With AM05, we obtain for TaRuCoAl (No. 47) a unit cell volume (4 atoms) of 54.35 Å³.

With r²SCAN, we obtain for HfCu2Al (P63/mmc) a volume of the conventional unit cell (8 atoms) of 119.6 Å³.

With r2SCAN+rVV10, we obtain for ThP2 (P21/m) a unit-cell volume (Z = 4) of 270.0 Å³ and a volume per atom of 22.50 Å³.

Calculations on Mg5BeNiSe8 (No. 71) with r2SCAN+rVV10 yield a unit cell volume (30 atoms) of 603.5 Å³.

With GGA-PBEsol, we obtain for HfWO5 (No. 6) a volume of the unit cell (7 atoms) of 95.26 Å³.

With GGA-PBEsol, we obtain for Ba2CaNb3O9 (No. 65) a volume of the unit cell of 396.2 Å³, a number of atoms in the cell of 30 and a volume per atom of 13.21 Å³.

Calculations on Ce2HfSe5 (No. 62) with r²SCAN yield a unit cell volume (Z = 4) of 789.1 Å³.

Calculations on ZnGeS2 (No. 166) with GGA-PBE yield a volume of the conventional unit cell (hexagonal axes, Z = 3) of 221.0 Å³.

Calculations on AgGaGeSe4 (I-4) with r2SCANh yield a unit-cell volume of 355.7 Å³ and a number of atoms in the cell of 14.

With r²SCAN, we obtain for CaCoRh2Si2 (No. 65) a volume of the unit cell of 181.9 Å³ and a number of formula units Z of 2.

Calculations on Pd8Sn2Bi (No. 12) with r²SCAN yield a unit cell volume (22 atoms) of 373.7 Å³.

Calculations on fcc Rh with r²SCAN yield a unit-cell volume (4 atoms) of 55.04 Å³.

Calculations on YSi2 (P6/mmm) with r²SCAN yield a volume of the conventional unit cell of 57.30 Å³ and a number of formula units Z of 1.

Calculations on U3ZrC4 (No. 13) with r²SCAN yield a unit cell volume (16 atoms) of 239.2 Å³.

With r²SCAN, we obtain for RbKAu2 (No. 38) a cell volume V of 274.3 Å³ and a number of formula units Z of 2.

With r²SCAN, we obtain for Cs2TeCl4Br2 (No. 139) a volume of the unit cell of 621.6 Å³ and a number of formula units Z of 2.